[PBEsol+DMFT] (101̄0)-oriented hexagonal Fe₃W₂Si surface (P6₃/mmc), d_slab = 8.1 Å: Sommerfeld parameter γ = 69.06 mJ/(mol K²)
[r2SCAN meta-GGA] orthorhombic Rh₅Sr₂Ge₄ (Fmmm): E_above_hull = 46 meV/atom, cohesive energy Ec = 4.97 eV atom⁻¹, N(EF) = 0.50 per eV per atom, unenhanced Sommerfeld coefficient γ = 12.9 mJ/(mol K²), crystallographic density Dx = 7.83 g/cc